Simulation summary

Q: What does HSE give for KCaAlF6 [Imma]?
A: The theoretical minimum vertical gap between the valence and conduction bands is 9.28 eV and the theoretical band gap in the presence of spin-orbit coupling is 9.17 eV.

Q: What does r²SCAN give for CaAgGaF6 [P-31c]?
A: The theoretical minimum vertical gap between the valence and conduction bands is 3.05 eV.

Q: What does r²SCAN+rVV10 give for NaSbBr4 [C2]?
A: The theoretical minimum vertical gap between the valence and conduction bands is 2.57 eV and the theoretical band gap in the presence of spin-orbit coupling is 2.27 eV.

Q: What does HSE give for Cu2Al2Se3S [C2]?
A: The theoretical minimum vertical gap between the valence and conduction bands is 2.47 eV and the theoretical band gap in the presence of spin-orbit coupling is 2.46 eV.